DFT results

- RuBi₄Cl₂ in I4/m, #87: r²SCAN+rVV10 energy above the convex hull 6 meV per atom, atomisation energy per atom 3.26 eV/atom, density 8.06 g/cm³, formation energy E_f calculated with spin–orbit coupling (SOC) -0.426 eV/atom